formula, symmetry, method, unit-cell volume [Å³], number of formula units Z, volume per atom [Å³]
zinc-blende CuCl, F-43m, rSCAN, 153.8, 4, 19.22